BaGa4O7 (P63/m) by DFT (r2SCAN) → thermal expansion at 300 K (a) 7.1 ppm/K, thermal expansion at 300 K (b) 7.1 ppm/K, thermal expansion at 300 K (c) 4.5 ppm/K
h-RuZrP (P6̄2m) by DFT (r2SCAN) → thermal expansion at 300 K (a) 9.3 ppm/K, thermal expansion at 300 K (b) 9.3 ppm/K, thermal expansion at 300 K (c) 6.6 ppm/K
MgGe₂O₅ (P1̄) by DFT (r2SCAN) → thermal expansion at 300 K (a) 8.9 ppm/K, thermal expansion at 300 K (b) 3.4 ppm/K, thermal expansion at 300 K (c) 9.4 ppm/K